First-principles data

Formula & Symmetry & Functional & Result & expt. \\
\hline
NiCoW2Si2 & Cmcm & DFT-r2SCAN & calculated density 12.44 g cm⁻³; E_coh 6.16 eV atom⁻¹; density of states at the Fermi energy 0.46 per eV per atom & - \\
Al5AgS8 & F-43m & DFT-r2SCAN & calculated density 3.20 g cm⁻³; signed distance to the hull of all other phases (positive above) 27 meV atom⁻¹; E_coh 4.30 eV atom⁻¹ & Ag0.5Al2.5S4 (alloy, spinel, Fd-3m): density 3.26 g/cm³ (X-ray density) \\
2H-MnBaO3 & P63/mmc & PBE+U & calculated density 5.64 g cm⁻³ & MnBaO3 (β, hexagonal, P63/mmc): density 6.07 g/cm³ (pycnometry) \\
Lu3BO6 & Cmc21 & DFT-PBE & calculated density 8.89 g cm⁻³; signed distance to the hull of all other phases (positive above) 70 meV atom⁻¹; E_coh 6.97 eV atom⁻¹ & - \\
Ni3Sc2Ge & P63/mmc & DFT-PBE & calculated density 6.51 g cm⁻³; signed distance to the hull of all other phases (positive above) 9 meV atom⁻¹; E_coh 5.04 eV atom⁻¹; density of states at the Fermi energy 0.53 per eV per atom & - \\
ordered CsTa0.5Nb0.5Te3 & Fm-3m & DFT-r2SCAN & calculated density 6.32 g cm⁻³; E_coh 3.48 eV atom⁻¹; density of states at the Fermi energy 0.47 per eV per atom & - \\
NaAuTe & P63/mmc & DFT-r2SCAN & calculated density 7.22 g cm⁻³; signed distance to the hull of all other phases (positive above) 17 meV atom⁻¹; E_coh 2.87 eV atom⁻¹; density of states at the Fermi energy 0.03 per eV per atom & - \\
Pt2CaNaP2 & P-3m1 & DFT-PBE & calculated density 6.94 g cm⁻³; signed distance to the hull of all other phases (positive above) 5 meV atom⁻¹; E_coh 4.33 eV atom⁻¹; density of states at the Fermi energy 0.58 per eV per atom & - \\